compound  symmetry  case  theory  remark  result
gold titanium fluoride AuTiF6  No. 2  -  r2SCAN+U+rVV10  -  band gap pressure coefficient -3.7 meV/GPa; calculated slope of Eg versus the natural logarithm of volume 0.11 eV; calculated derivative of the smallest direct gap with respect to ln V 0.08 eV; volume dependence of the magnetic moment, ∂ln m/∂ln V 0.00; B 28.9 GPa
GaS(0001) [P6_3/mmc]/SiS2(100) [Ibam] junction  -  -  r2SCAN+rVV10 with HSE06 band edges  -  valence band offset ΔEv (positive if lower in the substrate) 0.818 eV; conduction band offset ΔEc (positive if lower in the substrate) -0.781 eV
Cr-Mn-Al compound CrMnAl  No. 156  -  r2SCAN  -  calculated band gap 0.00 eV
SrZrV2O8  P-3m1  -  r2SCAN  has imaginary modes  optical permittivity ε_opt 3.75; real part of the refractive index 1.94; birefringence magnitude 0.085; sub-bandgap reflectance 0.102; high-frequency polarizability α∞ 21.5 Å³ per formula unit; wavenumber of the highest-lying longitudinal polar phonon 1010 1/cm
zinc nickel scandium oxide ZnNiScO4  No. 15  at T = 600 K  r2SCAN+U  -  lattice thermal conductivity along the a axis 7.6 W m-1 K-1; κ_lat (b axis) 7.6 W m-1 K-1; κph ∥ c 6.2 W m-1 K-1
Ga2TeSeS  No. 9  -  r2SCAN+rVV10  -  mean net atomic charge of Ga from Bader analysis 1.01 e; mean net atomic charge of Te from Bader analysis -0.40 e; mean net atomic charge of Se from Bader analysis -0.71 e; mean net atomic charge of S from Bader analysis -0.90 e
Cs3Au3As2  R-3m  -  r2SCAN+rVV10  -  E_hull 0.0 meV per atom; cohesive energy per atom 3.08 eV/atom; density 7.32 g/cm3; formation energy with SOC -0.582 eV/atom
Cr4InGeC2  No. 187  -  r2SCAN  -  formation energy per atom -0.02 eV/atom
chalcopyrite silver thiogallate  No. 122  (110) biaxial strain, ε∥ = +1.6%, ε⊥ = 0  PET-OMat-S (machine-learned potential)  -  strain energy per atom 4.611 meV per atom; average in-plane stress (σxx + σyy)/2 (tensile > 0) 2.018 GPa
BaCu2SnSeS3  No. 1  hole carriers  HSE06 + SOC  -  Seebeck coefficient S at T = 600 K and doping concentration 1e+18 cm⁻³ 654 μV K⁻¹; Seebeck coefficient S at T = 600 K and doping concentration 1e+19 cm⁻³ 457 μV K⁻¹; Seebeck coefficient S at T = 600 K and doping concentration 1e+20 cm⁻³ 271 μV K⁻¹; Seebeck coefficient S at T = 600 K and doping concentration 1e+21 cm⁻³ 129 μV K⁻¹
Hf2AlSi  Amm2  -  r2SCAN  -  electric field gradient Vzz at Al 0.75 ×10²¹ V/m²; electric field gradient asymmetry η at the aluminum nucleus 0.29; absolute value of eQV_zz/h at the aluminum nucleus 2.64 MHz; highest-frequency Al NQR line 0.780 MHz; electric field gradient Vzz at Si -0.59 ×10²¹ V/m²; electric field gradient asymmetry η at the silicon nucleus 0.33
In4Se3S  No. 186  at T = 600 K  r2SCAN+rVV10  -  Λ_median of heat-carrying phonons 35 nm; median vg (heat carriers) 1.6 km/s; median lifetime of heat-carrying phonons 17 ps